compound  symmetry  theory  unit cell volume [Å³]  number of formula units Z  volume per atom [Å³]
MnTa3S8  P63mc  r2SCAN  487.7  2  20.32